According to r2SCAN+rVV10, triclinic CsAgPb$_2$Cl$_6$ in P1, no. 1 has a mean Bader atomic volume of cesium of 39.1 Å³, a mean Bader atomic volume of silver of 23.0 Å³, a mean Bader atomic volume of lead of 24.6 Å³ and a mean Bader atomic volume of chlorine of 32.6 Å³.
At the SOGGA level, monoclinic ordered Sn$_{0.25}$Ge$_{0.25}$Si$_{0.5}$O$_2$ in P2/m, no. 10 shows a volume per atom of 9.2 A^3/atom.
According to SevenNet-0 (machine-learned potential), a neutral Hf vacancy in orthorhombic HfSe$_5$ in Cmcm, no. 63 (36-atom cell, Hf-rich) (remark: doubtful: it includes the strain energy of another functional's geometry) has a formation energy E$_f$ of 4.54 eV.
At the DFT-r2SCAN level, U2W3Si4 in P21/c shows a ρλ along the worst axis of 30.3 ×10⁻¹⁶ Ω m² and a spin polarization of the current of -27 %.
At the r2SCAN+D3(BJ) level, triclinic C$_{14}$H$_{14}$B$_2$N$_2$O$_{12}$Pt in P$\bar{1}$, no. 2 (remark: without LO-TO splitting) shows a highest-frequency Γ mode without LO–TO splitting of 3597 cm^-1.
According to DFT-r2SCAN, hexagonal Y$_{10}$Sn$_3$Te$_3$ in P$\bar{6}$2m, no. 189 has a formation energy of -0.99 eV/atom.
At the r2SCAN+rVV10 level, monoclinic ordered Ba$_{0.5}$Sr$_{0.25}$Ca$_{0.25}$S in P2/m, no. 10 (at 600 K) shows a third- to second-order force ratio F$_3$/F$_2$ in percent at classical thermal displacements of 25, a 100 × τ$_{4ph}$⁻¹/τ$_{total}$⁻¹ for heat-carrying modes of 11 and a percent of lattice heat conduction due to interband phonon tunneling of 7.
According to r2SCAN+rVV10, trigonal ordered W$_{0.5}$Mo$_{0.5}$Te$_{0.5}$SeS$_{0.5}$ in P3m1, no. 156 has a first-neighbor distance r(Mo–S) of 2.44 Å, a first-neighbor distance r(Mo–Se) of 2.53 Å, a first-neighbor distance r(W–Se) of 2.54 Å and a first-neighbor distance r(W–Te) of 2.69 Å.
At the DFT-r2SCAN level, Mg3PtAl3Ge2 in P-62m shows a spectral position of the reflectivity minimum of 480 nm and a reflectance at the dip minimum of 53 %.
According to HLE17, Sc2Zr2O7 in C2/m has a calculated minimum vertical band gap of 4.707 eV.
At the r2SCAN+SOC level, hole transport in orthorhombic perovskite yttrium indium oxide shows a S at carrier concentration 1e+18 cm⁻³ and T = 900 K of 759 μV K⁻¹, a S at carrier concentration 1e+19 cm⁻³ and T = 900 K of 561 μV K⁻¹, a S at carrier concentration 1e+20 cm⁻³ and T = 900 K of 366 μV K⁻¹ and a S at carrier concentration 1e+21 cm⁻³ and T = 900 K of 190 μV K⁻¹.
At the DFT-PBEsol level, rhombohedral Al$_5$GeP$_4$ in R3m, no. 160 shows a bulk modulus B$_0$ of 80 GPa.
When NiTiO3 (R-3) is measured, the density is 5 g/cm³ (hexagonal, 298 K). According to r2SCAN+U, ilmenite nickel titanate in R$\bar{3}$, no. 148 has a mass per unit volume of 5.07 g cm⁻³ and an energy relative to the most stable decomposition products of -7 meV/atom.
At the DFT-HSE06 level, tetragonal BeZn$_3$Te$_4$ in P$\bar{4}$m2, no. 115 (-1.2% biaxial strain in the (100) plane) shows a calculated bandgap of 2.60 eV.
At the DFT-r2SCAN level, rhombohedral YAuSe$_2$ in R$\bar{3}$m, no. 166 shows a calculated minimum vertical band gap of 2.591 eV.
At the DFT-r2SCAN level, NaSbP2S6 in P21/c shows a volume per atom of 23.2 A^3/atom.
At the DFT-r2SCAN level, tetragonal LaFe$_4$Zn$_8$ in I4/mmm, no. 139 shows a calculated bandgap of 0.00 eV.
According to r2SCAN+SOC, orthorhombic Y$_2$CoRuZn in Imm2, no. 44 has an orbital moment of Co for a-axis magnetisation of 0.082 Bohr magnetons and a μ$_{orb}$ of Co (spins ∥ b) of 0.081 Bohr magnetons.
According to DFT-r2SCAN, BaMg3(CO3)4 in R32 has a frequency of the strongest IR mode of 1407 cm^-1, an infrared intensity I$_{IR}$ of the strongest IR-active phonon of 5852 km/mol, a total IR intensity of 14493 km/mol and a maximum polar LO phonon wavenumber of 1631 cm^-1.
According to r2SCAN+rVV10 with HSE06 band edges, Ni on As's site in InAsSe3 in C2/m (remark: further charges may be stable) has a (3+/+) CTL above the VBM of 0.02 eV, a (3+/+) CTL below the CBM of 0.86 eV, a (+/0) CTL above the VBM of 0.07 eV, a (+/0) CTL below the CBM of 0.80 eV, a (0/-) CTL above the VBM of 0.22 eV and a (0/-) CTL below the CBM of 0.66 eV.
At the r2SCAN+U level, the (10$\bar{1}$1) surface of α-ferric oxide in R$\bar{3}$c, no. 167 (O termination above Fe) shows a local magnetic moment of the topmost Fe atoms of 3.59 Bohr magnetons.
At the r2SCAN shifted to the HSE06 gap level, rhombohedral Li$_2$Zn(CO$_3$)$_2$ in R$\bar{3}$, no. 148 shows a long-wavelength index of refraction of 1.67, an electronic dielectric constant of 2.79, a refractive index n (λ = 589 nm) of 1.69, an optical birefringence (λ → ∞) of 0.181, a birefringence at 589 nm of 0.190 and an Abbe value of 63.
At the DFT-r2SCAN level, monoclinic SrAt$_2$·2H$_2$O in C2/c, no. 15 shows an unsigned quadrupole coupling constant (QCC) of O of 8.18 MHz, a position of the highest-frequency peak in the oxygen NQR spectrum of 2.23 MHz, a V$_{zz}$ at the At nucleus of -13.8 ×10²¹ V/m² and an asymmetry parameter of the electric field gradient at At of 0.96.
According to DFT-HSE06, monoclinic SrNiF$_4$ in P2$_1$/c, no. 14 has a calculated bandgap of 6.37 eV.